Calculated properties

When orthorhombic Mg2NiCuGa4 in Amm2 is calculated with DFT-r2SCAN, the hyperbolic window width is 0.00 eV and the average interband contribution to Im(ε) in the 800–2500 nm range is 40.
We ran DFT-r2SCAN on hexagonal Sc5GaSn3 in P63/mcm and found that its shortest Sc–Ga bond length is 2.73 angstrom, its shortest Sc–Sn bond length is 2.96 angstrom and its Sc–Sc nearest-neighbor distance is 3.05 angstrom.
We ran DFT-r2SCAN on tetragonal Sr2Ir4Sn3Ge in P-4m2 and found that its reflectivity at 450 nm is 47 %, its reflectivity at 550 nm is 54 %, its reflectivity at 633 nm is 57 % and its reflectivity at 650 nm is 59 %.
We ran rVV10 on triclinic Mo3Se3S2Te in P1 and found that its minimum optical phonon frequency ω_min at the Γ point (imaginary modes negative) is 64.54 cm-1.
When electron transport in hexagonal Y2O2(CN2) in P63/mmc is calculated with r²SCAN+SOC, the Seebeck coefficient (1e+18 cm⁻³ doping, 600 K) is -579 uV/K, the Seebeck coefficient (1e+19 cm⁻³ doping, 600 K) is -383 uV/K, the Seebeck coefficient (1e+20 cm⁻³ doping, 600 K) is -201 uV/K and the Seebeck coefficient (1e+21 cm⁻³ doping, 600 K) is -98 uV/K.
We ran r²SCAN+rVV10 with HSE06 band edges on a zinc monovacancy (VZn) in defect chalcopyrite ZnAl2Te4 (under the most favorable growth conditions for the defect) (remark: further charges may be stable) and found that its formation energy for EF in the middle of the band gap is 0.38 eV.
When monoclinic GdScBr6 in C2 (at a temperature of 300 K) is calculated with r²SCAN+rVV10, the median mean free path of heat-carrying phonons is 13 nm, the thermal-conductivity-weighted median phonon group velocity is 1.2 km/s and the median relaxation time τ of the heat carriers is 9.4 ps.
When Ca2Zn7In in P-4m2 is calculated with DFT-r2SCAN, the hyperbolic window width is 0.00 eV and the average interband contribution to Im(ε) in the 800–2500 nm range is 28.
We ran DFT-PBEsol on trigonal HfTiVN3 in P3m1 and found that its DOS within ~0.2 eV of EF is 0.493 states/eV per atom, its modulus of rigidity (Hill average) is 176.9 GPa, its VRH Young's modulus is 441.9 GPa, its elastic stiffness coefficient c11 is 505.0 GPa, its elastic stiffness coefficient c12 is 150.5 GPa and its elastic stiffness coefficient c13 is 212.6 GPa.
We ran r²SCAN+rVV10 on trigonal HfZr2Se6 in P-3m1 and found that its Zr quadrupolar coupling constant CQ (absolute value) is 9.98 MHz and its highest NQR transition frequency for Zr is 2.99 MHz.
We ran DFT-r2SCAN on orthorhombic Sc2CoNi2Si in Cmcm and found that its volume is 13.5 Å^3/atom.
We ran DFT-r2SCAN on Sc5SiS5 in C2/m (remark: metallic, and in good metals electrons carry most of the heat) and found that its B/G is 1.43, its speed of sound (longitudinal) is 7.15 km/s, its vt is 4.30 km/s, its average acoustic velocity is 4.75 km/s, its characteristic Debye temperature Θ is 523 K and its κph,min is 1.2 W/(m·K).
When monoclinic InP6N11 in Cm is calculated with DFT-HSE06, the formation energy from the elements is -0.41 eV per atom.
We ran r²SCAN+U on tetragonal MnCrGeO6 in P42nm and found that its B/G is 2.00, its speed of sound (longitudinal) is 8.80 km/s, its vt is 4.82 km/s, its average acoustic velocity is 5.38 km/s, its characteristic Debye temperature Θ is 760 K and its κph,min is 2.3 W/(m·K).
When tetragonal SrHgIn2Ge in I4mm (-0.8% (110) biaxial strain) is calculated with DFT-PBEsol (remark: doubtful), the DOS within ~0.2 eV of EF is 0.309 states/eV per atom.
We ran r²SCAN+D3(BJ) on orthorhombic CFN in Imm2 and found that its formation energy from the elements is -0.11 eV per atom.
When monoclinic Sr2La2Cr3MoO12 in C2/m is calculated with r²SCAN+U shifted to the HSE06 gap, the computed onset energy in excess of the band gap Eg is 0.87 eV, the optical absorption coefficient for vertical transitions at a wavelength of 589 nm is 0.48 per μm and the ideal PCE at 0.5 μm absorber thickness (direct transitions only) is 11.2 %.
We ran DFT-r2SCAN on cubic Al8SbAs7 in F-43m (at a temperature of 300 K) and found that its wavenumber below which vibrational modes carry 50% of the heat current is 61 cm-1 and its wavenumber below which vibrational modes carry 90% of the heat current is 115 cm-1.
When orthorhombic Mn2FeGa3 in Cmce is calculated with DFT-r2SCAN, the density is 7.58 g/cc, the decomposition energy ΔEd (compound minus competing phases) is 6 meV per atom, the cohesive energy (E_coh) is 3.47 eV per atom and the DOS(EF) is 0.28 per eV per atom.
We ran DFT-HSE06 on tetragonal CdAl4P4Se in I-4 and found that its computed Eg (direct) is 2.82 eV and its computed band gap in the presence of spin-orbit coupling is 2.54 eV.
When monoclinic CdSbO2F in P21/m is calculated with DFT (LDA), the volume is 14.9 Å^3/atom.
We ran DFT-HSE06 on monoclinic RbAuAl2Te4 in P2/m and found that its computed Eg (direct) is 2.63 eV.
We ran DFT-r2SCAN on monoclinic La2GaSn2 in C2/m and found that its CIE L* is 76, its CIE a* is 1, its colour coordinate b* is 0.00 and its C* (CIELAB color) is 2.
When orthorhombic HgSe in Pmmn is calculated with r²SCAN+rVV10, the reflectivity at 450 nm is 35 %, the reflectivity at 550 nm is 37 %, the reflectivity at 633 nm is 38 % and the reflectivity at 650 nm is 38 %.
We ran r²SCAN+rVV10 on trigonal Ta3PoI7 in P3m1 and found that its electric field gradient (EFG) Vzz at tantalum nuclei is -17.1 ×10²¹ V/m², its EFG asymmetry parameter η at the Ta site is 0.13, its Ta quadrupolar coupling constant CQ (absolute value) is 1307 MHz, its highest NQR transition frequency for Ta is 280 MHz, its electric field gradient (EFG) Vzz at polonium nuclei is 8.86 ×10²¹ V/m² and its EFG asymmetry parameter η at the Po site is 0.00.
We ran DFT-r2SCAN on tetragonal KNaLaNbO5 in P4/nmm (at a temperature of 300 K) and found that its wavenumber below which vibrational modes carry 50% of the heat current is 51 cm-1 and its wavenumber below which vibrational modes carry 90% of the heat current is 309 cm-1.
When orthorhombic LaBiSb in Cmce is calculated with r²SCAN+rVV10, for the best-conducting or the mean polarisation (remark: above a zero of ε1 at 1.98 eV that is too damped to count), the lowest plasmon energy ħω_p (highest-conductivity or averaged polarization) is 13.93 eV.
When Sr2Pd3CuGe4 in P-4m2 is calculated with DFT-r2SCAN (remark: metallic, and in good metals electrons carry most of the heat), the electronic contribution to the thermal conductivity at 300 K (Wiedemann–Franz law) is 21 W/(m·K), the B/G is 2.34, the speed of sound (longitudinal) is 4.26 km/s, the vt is 2.22 km/s, the average acoustic velocity is 2.49 km/s, the characteristic Debye temperature Θ is 275 K and the κph,min is 0.67 W/(m·K).
When orthorhombic Fe3Rh4Pt in Pmma is calculated with DFT-r2SCAN, the volume is 13.6 Å^3/atom.
We ran r²SCAN+rVV10 on tetragonal Ba2Sr4Bi3O2 in I4/mmm and found that its O 2p orbital occupancy per atom is 5.4 and its O 2p-band center vs. EF (occupied states) is -2.28 eV.
When electron transport in rhombohedral CaPd(BO3)2 in R-3 is calculated with r²SCAN+SOC, the Seebeck coefficient (1e+18 cm⁻³ doping, 300 K) is -773 uV/K, the Seebeck coefficient (1e+19 cm⁻³ doping, 300 K) is -574 uV/K, the Seebeck coefficient (1e+20 cm⁻³ doping, 300 K) is -376 uV/K and the Seebeck coefficient (1e+21 cm⁻³ doping, 300 K) is -183 uV/K.
When orthorhombic LiGaAlAsTe2 in Cmc21 (bands: hse06, direction: fastest, kelvin: 300, field: 100, length: 50) is calculated with ensemble Monte Carlo (on r²SCAN's valleys corrected by HSE06), the μe along the field (Monte Carlo) is 1200 cm2/V·s.